HfGeSi₄N₈ (I4̄)
functional: DFT (PBEsol)
unit cell volume: 302.1 Å³
number of formula units Z: 2

TiNbV2Pd12 (I4/mmm)
functional: DFT (PBEsol)
unit cell volume (Z = 2): 463.2 Å³
volume per atom: 14.48 Å³